DFT results

* Co2Fe6N (No. 139): r2SCAN meta-GGA CIE L* 78, CIELAB red-green coordinate a* 1, CIELAB yellow-blue coordinate b* 1, CIELAB chroma 2
* BaPtGa3 (Cmcm): r2SCAN meta-GGA CIE L* 80, CIELAB red-green coordinate a* 1, CIELAB yellow-blue coordinate b* 10, CIELAB chroma 10
* B2 EuS: r2SCAN meta-GGA CIE L* 52, CIELAB red-green coordinate a* -3, CIELAB yellow-blue coordinate b* -11, CIELAB chroma 11
* Ga2Rh4MgSc (No. 123): r2SCAN meta-GGA CIE L* 77, CIELAB red-green coordinate a* -3, CIELAB yellow-blue coordinate b* 10, CIELAB chroma 10